Calculated properties

When a substitutional Li impurity at the Ca site in heidornite (Na2Ca3B5O18S2H2Cl) (site 4e at 0 0.39 0.25) is calculated with r2SCAN with HSE06 band edges (remark: further charges may be stable), the trap level E_t − E_v (0/-) is 1.95 eV and the trap depth E_c − E_t (0/-) is 5.56 eV. When interstitial Ag in Ag10Si3S11 in P-1 is calculated with DD-RSH-CAM, the trap level E_t − E_v (+/0) is 2.39 eV and the trap depth E_c − E_t (+/0) is 0.03 eV. We ran DD-RSH-CAM on a substitutional La impurity at the Sr site in Au2SrS2 in I41/amd, #141 and found that its trap level E_t − E_v (+/-) is 2.78 eV and its trap depth E_c − E_t (+/-) is 0.18 eV. We ran HSE06 on a substitutional F impurity at the S site in sodalite-type Mg4P6N12S and found that its trap level E_t − E_v (+/0) is 3.77 eV, its trap depth E_c − E_t (+/0) is 2.58 eV, its trap level E_t − E_v (0/-) is 4.27 eV, its trap depth E_c − E_t (0/-) is 2.08 eV, its trap level E_t − E_v (-/2-) is 6.20 eV and its trap depth E_c − E_t (-/2-) is 0.16 eV. When Li on Zn's site in BaZnAsF in P4/nmm is calculated with HSE06, the trap level E_t − E_v (0/-) is 0.04 eV and the trap depth E_c − E_t (0/-) is 0.97 eV. When a substitutional Sb impurity at the Si site in AgBa2Si3 in Fddd, #70 (site 16f at 0.12 0.47 0.12) is calculated with r2SCAN with HSE06 band edges, the trap level E_t − E_v (+/0) is 0.16 eV and the trap depth E_c − E_t (+/0) is 0.01 eV. We ran r2SCAN with HSE06 band edges on a Si self-interstitial in MgSrSi in Pnma, #62 (remark: further charges may be stable) and found that its trap level E_t − E_v (2+/0) is 0.10 eV and its trap depth E_c − E_t (2+/0) is 0.25 eV. When a substitutional Tb impurity at the Ca site in Al4CaS7 in Pmn21, #31 is calculated with HSE06 (remark: 4f levels left out), the trap level E_t − E_v (+/0) is 3.48 eV, the trap depth E_c − E_t (+/0) is 1.04 eV, the trap level E_t − E_v (0/-) is 3.95 eV and the trap depth E_c − E_t (0/-) is 0.57 eV. When interstitial H in Ga2MgGeN4 in I-42m, #121 is calculated with r2SCAN with HSE06 band edges, the trap level E_t − E_v (+/-) is 2.96 eV and the trap depth E_c − E_t (+/-) is 0.47 eV. We ran HSE06 on a substitutional Al impurity at the Si site in Zn2GeSiN4 in I-4, #82 and found that its trap level E_t − E_v (+/0) is 0.23 eV, its trap depth E_c − E_t (+/0) is 3.78 eV, its trap level E_t − E_v (0/-) is 0.48 eV and its trap depth E_c − E_t (0/-) is 3.52 eV. When a substitutional Zr impurity at the Lu site in ScLu3O6 in R-3, #148 is calculated with r2SCAN with HSE06 band edges, the trap level E_t − E_v (+/0) is 5.02 eV, the trap depth E_c − E_t (+/0) is 0.93 eV, the trap level E_t − E_v (-/2-) is 5.85 eV and the trap depth E_c − E_t (-/2-) is 0.10 eV. We ran DD-RSH-CAM on a substitutional Li impurity at the Zn site in Zn4P6ON12 in I-43m, #217 and found that its trap level E_t − E_v (0/-) is 1.21 eV and its trap depth E_c − E_t (0/-) is 4.48 eV.